Computed values

With DFT-HSE06, we obtain for MnGe(BO3)2 [R-3, no. 148] an ε_inf of 3.30, a real part of the refractive index of 1.82, an optical anisotropy Δn of 0.106, a below-bandgap Fresnel reflectance of 0.084 and an electronic part of the polarisability (αel) of 9.53 Å³ per formula unit.
Calculations on In2Te5 [I4/m] with DFT-HSE06 yield an ε_inf of 12.0, a real part of the refractive index of 3.46, an optical anisotropy Δn of 0.596, a below-bandgap Fresnel reflectance of 0.305 and an electronic part of the polarisability (αel) of 45.3 Å³ per formula unit.
Calculations on FeCrO3 [R-3, no. 148] with r2SCAN+U and HSE06 yield an ε_inf of 5.79, an ε0 − ε∞ of 9.66, a real part of the refractive index of 2.41, an optical anisotropy Δn of 0.056, a below-bandgap Fresnel reflectance of 0.170 and an electronic part of the polarisability (αel) of 7.30 Å³ per formula unit.